DFT results

- Cs2 S3 Se1 Sr1 Zn2 [Cm]: DFT-r2SCAN highest phonon frequency at q = 0 for the cell used in the calculation 315.6 cm^-1, mixing energy relative to Cs2SrZn2Se4 and Cs2SrZn2S4 in the C2/m structure -1.271 meV per atom
- Hg2 Mg1 S3 [Imm2], S antisite on the Hg site (S_Hg), in the growth that favours it most: r²SCAN+rVV10 with HSE06 band edges (remark: further charges may be stable) E_form at the VBM (q = +4) 1.23 eV, E_form at the VBM (q = +2) 0.83 eV, E_form at the VBM (q = +1) 1.14 eV, E_form at the VBM (q = 0) 1.89 eV
- Ag5 La2 Mg12 [R-3m]: DFT-r2SCAN partial DOS of La 5d states at EF per eV and La atom 1.73, partial DOS of La 4f states at EF per eV and La atom 0.13, partial DOS of Ag 4d states at EF per eV and Ag atom 0.034
- Mg2FeTa2O8 [C2/c], (100) surface: r²SCAN+U ΔE_ads(H2O) at a metal/metalloid cation site -0.93 eV, ΔE_ads(NH3) at a metal/metalloid cation site -1.02 eV, cation-site adsorption energy of H2O relative to that of NH3 0.10 eV
- As1 In3 Se3 [Cm]: r²SCAN and r²SCAN+rVV10 maximum polar-mode LO frequency ωLO 253 cm^-1
- HfB12 [Fm-3m]: G0W0 from HSE06 with spin-orbit coupling signed inversion gap at the G0W0 level (negative when bands are inverted) -0.53 eV, G0W0 class margin 0.53 eV, lasting inversion energy from one-shot GW -0.53 eV
- Si5 Sr4 Zn3 [P-6m2]: DFT-r2SCAN reflectance trough wavelength 460 nm, dip reflectance 38 %
- Bi1 In2 O8 Ta1 [Cmmm], at 600 K: DFT-r2SCAN κL 5.4 W/(m·K), isotopically pure lattice thermal conductivity 5.4 W/(m·K), lattice contribution to the thermal conductivity with 100 nm grains 4.3 W/(m·K), lattice thermal diffusivity (D_lat) 1.8 mm²/s, CV 3.01 MJ/(m³ K), heat-capacity-weighted phonon–phonon linewidth in per cent of frequency 5.1
- BaZn(CO3)F2 [P63/m]: DFT-r2SCAN 5p-projected electron count per Ba site in the occupied bands 6.0, occupied Ba 5p band centre relative to the VBM -9.96 eV, 3d-projected electron count per Zn site in the occupied bands 10, occupied Zn 3d band centre relative to the VBM -3.69 eV, 2p-projected electron count per C site in the occupied bands 1.4, occupied C 2p band centre relative to the VBM -5.94 eV
- Bi2FePd3O8 [P-1], at 600 K: r²SCAN+U frequency ω at which the normalized cumulative κL of 100 nm grains reaches 50% 62 cm^-1, frequency ω at which the normalized cumulative κL of 100 nm grains reaches 90% 255 cm^-1
- Mg3 Pt2 Sn1 [Pmc2_1]: DFT-r2SCAN ⟨q_Bader⟩(Mg) 1.56 e, ⟨q_Bader⟩(Pt) -2.54 e, ⟨q_Bader⟩(Sn) 0.38 e
- Al1 As2 In1 [R3m], C-on-As substitution (C_As), site 3a at 0 0 0.62, in the growth that favours it most: r²SCAN+rVV10 with HSE06 band edges E_form at the VBM (q = 0) 2.17 eV, E_form at the VBM (q = -1) 2.21 eV
- Mn1 S1 Se4 Zn4 [Imm2]: r²SCAN shifted to the HSE06 gap zero-frequency electronic refractive index 2.42, high-frequency dielectric constant 5.85, refractive index at 589 nm 2.57, Δn (long-wavelength limit) 0.021, Δn(589 nm) 0.026, direct absorption onset at α = 1 μm⁻¹ 2.78 eV
- Ru3 Sc2 Zn1 [R-3m]: DFT-r2SCAN unscreened intraband plasma energy 4.21 eV, minimum unscreened plasma energy over polarizations 4.00 eV, lowest plasmon frequency 9.89 eV, −ε1/ε2 at 633 nm 0.29, solar absorptance αs (opaque) 35 %, luminous transmittance of a 10 nm thick film 18 %
- Al1 Ca12 Zn6 [Im-3]: DFT-r2SCAN CIELAB lightness 86, CIELAB a* 0.00, CIE b* 8, CIE 1976 a,b chroma 8
- Al0.8125Ga0.1875As0.75P0.25/Ga0.1875Al0.8125As heterostructure grown on AlP(001): HSE06 with spin–orbit coupling CBO (Ga0.1875Al0.8125As relative to Al0.8125Ga0.1875As0.75P0.25) 0.058 eV, VBO (Al0.8125Ga0.1875As0.75P0.25 relative to Ga0.1875Al0.8125As) -0.139 eV, calculated band gap Eg of Al0.8125Ga0.1875As0.75P0.25 1.744 eV, calculated band gap Eg of Ga0.1875Al0.8125As 1.663 eV
- Al1 Mo1 W2 [Ama2]: DFT-r2SCAN mean atomic volume 15 A^3/atom
- Mn1 Ru2 V1 [P4/mmm]: r²SCAN with spin–orbit coupling orbital contribution to the V magnetic moment with spins oriented along the c axis 0.006 Bohr magnetons, orbital contribution to the Ru magnetic moment with spins oriented along the c axis -0.009 Bohr magnetons, orbital moment of V for a-axis magnetisation 0.003 Bohr magnetons, orbital moment of Ru for a-axis magnetisation -0.017 Bohr magnetons
- Ag9 Al2 Sr3 [Immm]: DFT-r2SCAN average volume of strontium atoms by Bader partitioning 19.5 Å^3, average volume of silver atoms by Bader partitioning 24.8 Å^3, average volume of aluminum atoms by Bader partitioning 16.4 Å^3
- Cs1 I6 Rb1 Sn1 [P4_2/mmc]: DFT (LDA) mean atomic volume 40 A^3/atom
- C6H8O4 [P-1]: rVV10 calculated minimum direct energy gap 2.976 eV
- C1 Hf2 N4 [P-3m1], H interstitial defect (H_i), in the growth that favours it most: r²SCAN with HSE06 band edges formation energy (EF = Eg/2) 1.33 eV
- Ca5 S6 Sr1 [C2/m], positive charge carriers (holes): HSE06 with spin–orbit coupling Seebeck coefficient α for a doping density of 1e+18/cm³ at 900 K 704 μV/K, Seebeck coefficient α for a doping density of 1e+19/cm³ at 900 K 507 μV/K, Seebeck coefficient α for a doping density of 1e+20/cm³ at 900 K 313 μV/K, Seebeck coefficient α for a doping density of 1e+21/cm³ at 900 K 144 μV/K
- B2 Ba1 Mg1 O5 [C2], +0.5% biaxial strain in the (100) plane: DFT-r2SCAN lowest optical-branch frequency at the BZ center (negative for an imaginary mode) 109.2 cm^-1
- Au4 Ga1 Sn5 [Immm]: DFT-r2SCAN minimum gold–gallium bond distance d_min 2.65 Å, minimum gold–tin bond distance d_min 2.73 Å
- Ga6 Sc1 Y2 [P6/mmm]: DFT-r2SCAN ratio of absorption cross-section to particle volume for a small sphere suspended in water at wavelengths of 400 to 700 nm 13 μm²/μm³, ratio of absorption cross-section to particle volume for a small sphere suspended in water at wavelengths of 700 to 1350 nm 6.5 μm²/μm³
- In3 Sb1 Te2 [Immm]: PBEsol with spin–orbit coupling rms Fermi velocity 1.12 ×10⁶ m/s, logarithmic average phonon frequency ω_log 9.6 meV, root-mean-square phonon energy ħω_2 weighted by electron–phonon coupling 11 meV, EPC constant λ × second moment of the phonon energy ⟨ω²⟩ 48 meV², phonon energy at which the cumulative electron-phonon coupling λ(ω) reaches half its total 11 meV, high-energy cut-off of the phonon spectrum 17 meV
- Y6NbO12 [R-3]: DFT-r2SCAN ΔE to next VB (same spin) 0.00 eV
- Cu4 Y2 Zn5 [Immm]: DFT-r2SCAN partial DOS of Y 4d states at EF per eV and Y atom 1.01, partial DOS of Cu 3d states at EF per eV and Cu atom 0.076, partial DOS of Zn 3d states at EF per eV and Zn atom 0.009
- As1 Cd1 P1 Sn1 [I2_12_12_1], C-on-P substitution (C_P): r²SCAN+rVV10 with HSE06 band edges (0/-) charge transition level above the VBM 0.03 eV, (0/-) charge transition level below the CBM 0.72 eV
- Ga1 La1 O4 Sr1 [I4mm]: DFT-r2SCAN (remark: signs depend on the cell's orientation) Pockels coefficient r33 -3.20 pm/V, Pockels coefficient r51 1.51 pm/V, Pockels coefficient r13 1.48 pm/V
- Ga5 Zn1 Zr2 [I4/mmm]: DFT-r2SCAN rigidity modulus 51 GPa, Young's modulus 132 GPa